Calculated properties

r2SCAN, from the optical spectrum predicts that PbNbS₂ in P6₃/mmc has a Drude plasma frequency of 4.39 eV. r2SCAN, from the optical spectrum gives Zr8P7 in Fm-3m a Drude plasma frequency of 3.91 eV. PBEsol, from the optical spectrum predicts that ScZrRh₅P₂ in P4/mmm (wavelength: 450, thickness: 10) has a Drude plasma frequency of 3.47 eV. r2SCAN, from the optical spectrum gives Y4PdTe4 in P-43m a Drude plasma frequency of 4.78 eV.